Computed values

RPA@r2SCAN predicts that rhombohedral Li5HF4 in R-3m, No. 166 has a ΔHf of -2.62 eV/atom.
optB88-vdW predicts that V substituting for Ti in Ag3TiF7 in R3m (1 in 4) (remark: doubtful: it includes the strain energy of another functional's geometry) has an energy of substitution of 3.06 eV.
r2SCAN gives a (111)-oriented surface of orthorhombic Ba2SnS3F2 in Pnma, No. 62 (a half-occupied layer of S termination above a half-occupied layer of S, a half-occupied layer of Sn, a half-occupied layer of S and Sn, from the bulk band edges) a surface EA of 3.41 eV.
r2SCAN shifted to the HSE06 gap gives trigonal radium strontium tin oxide Ra3SrSn2O6 in P-3m1, No. 164 a no(589 nm) of 2.27 and a refractive index n in the crystallographic c direction at λ = 589 nm of 2.12.